We ran r²SCAN + spin-orbit coupling on electrons in CaZrGe2O7 (C2) and found that its thermoelectric power (TEP) at 300 K with doping of 1e+18 per cubic centimetre is -408 μV K⁻¹, its thermoelectric power (TEP) at 300 K with doping of 1e+19 per cubic centimetre is -218 μV K⁻¹, its thermoelectric power (TEP) at 300 K with doping of 1e+20 per cubic centimetre is -71 μV K⁻¹ and its thermoelectric power (TEP) at 300 K with doping of 1e+21 per cubic centimetre is -30 μV K⁻¹.
We ran HSE06 + spin-orbit coupling on electron transport in SnHgBa (#194) and found that its thermoelectric power (TEP) at 300 K with doping of 1e+18 per cubic centimetre is 7 μV K⁻¹, its thermoelectric power (TEP) at 300 K with doping of 1e+19 per cubic centimetre is 4 μV K⁻¹, its thermoelectric power (TEP) at 300 K with doping of 1e+20 per cubic centimetre is -37 μV K⁻¹ and its thermoelectric power (TEP) at 300 K with doping of 1e+21 per cubic centimetre is -42 μV K⁻¹.
When electron transport in Mg2CaAs2 (#164) is calculated with r²SCAN + spin-orbit coupling, the thermoelectric power (TEP) at 300 K with doping of 1e+18 per cubic centimetre is -556 μV K⁻¹, the thermoelectric power (TEP) at 300 K with doping of 1e+19 per cubic centimetre is -358 μV K⁻¹, the thermoelectric power (TEP) at 300 K with doping of 1e+20 per cubic centimetre is -172 μV K⁻¹ and the thermoelectric power (TEP) at 300 K with doping of 1e+21 per cubic centimetre is -42 μV K⁻¹.
When valence-band holes in NbBr4 (niobium(IV) bromide) (#12) is calculated with HSE06 + spin-orbit coupling (remark: The holes are so heavy that they may hop rather than move in bands, which the calculation assumes), the thermoelectric power (TEP) at 300 K with doping of 1e+18 per cubic centimetre is 761 μV K⁻¹, the thermoelectric power (TEP) at 300 K with doping of 1e+19 per cubic centimetre is 562 μV K⁻¹, the thermoelectric power (TEP) at 300 K with doping of 1e+20 per cubic centimetre is 363 μV K⁻¹ and the thermoelectric power (TEP) at 300 K with doping of 1e+21 per cubic centimetre is 155 μV K⁻¹.
When electron transport in Bi2Ba2O2Se3 (#12) is calculated with HSE06 + spin-orbit coupling, the thermoelectric power (TEP) at 300 K with doping of 1e+18 per cubic centimetre is -562 μV K⁻¹, the thermoelectric power (TEP) at 300 K with doping of 1e+19 per cubic centimetre is -365 μV K⁻¹, the thermoelectric power (TEP) at 300 K with doping of 1e+20 per cubic centimetre is -172 μV K⁻¹ and the thermoelectric power (TEP) at 300 K with doping of 1e+21 per cubic centimetre is -21 μV K⁻¹.
When valence-band holes in CsGeTaS5 (#2) is calculated with r²SCAN + spin-orbit coupling (remark: The undoped crystal's own electrons and holes change the coefficient by 10 μV/K or more up to 10¹⁸ per cm³ at 900 K, and the second set's often at heavier doping and lower temperature too. Those values hang on the gap, and on giving electrons and holes the same relaxation time. r2SCAN usually makes a gap too narrow. HSE06 gives these bands a gap of 1.70 eV), the thermoelectric power (TEP) at 300 K with doping of 1e+18 per cubic centimetre is 640 μV K⁻¹, the thermoelectric power (TEP) at 300 K with doping of 1e+19 per cubic centimetre is 442 μV K⁻¹, the thermoelectric power (TEP) at 300 K with doping of 1e+20 per cubic centimetre is 250 μV K⁻¹ and the thermoelectric power (TEP) at 300 K with doping of 1e+21 per cubic centimetre is 97 μV K⁻¹.
We ran HSE06 + spin-orbit coupling on valence-band holes in SnZnAsP (#24) and found that its thermoelectric power (TEP) at 300 K with doping of 1e+18 per cubic centimetre is 435 μV K⁻¹, its thermoelectric power (TEP) at 300 K with doping of 1e+19 per cubic centimetre is 252 μV K⁻¹, its thermoelectric power (TEP) at 300 K with doping of 1e+20 per cubic centimetre is 112 μV K⁻¹ and its thermoelectric power (TEP) at 300 K with doping of 1e+21 per cubic centimetre is 40 μV K⁻¹.
We ran r²SCAN + spin-orbit coupling on valence-band holes in KSr(CO3)F (potassium strontium fluorocarbonate) (#187) and found that its thermoelectric power (TEP) at 300 K with doping of 1e+18 per cubic centimetre is 663 μV K⁻¹, its thermoelectric power (TEP) at 300 K with doping of 1e+19 per cubic centimetre is 465 μV K⁻¹, its thermoelectric power (TEP) at 300 K with doping of 1e+20 per cubic centimetre is 267 μV K⁻¹ and its thermoelectric power (TEP) at 300 K with doping of 1e+21 per cubic centimetre is 80 μV K⁻¹.